{"formula": "Ni10SnGe", "sg": "C2/m", "xc": "vdW-DF-C09", "remark": "another spin order may be lower", "total spin moment [μB/formula unit]": 1.62}
{"formula": "TlYNi2O7", "sg": "Imma", "xc": "r2SCAN+U", "magnetic moment [μB per formula unit]": 0.00}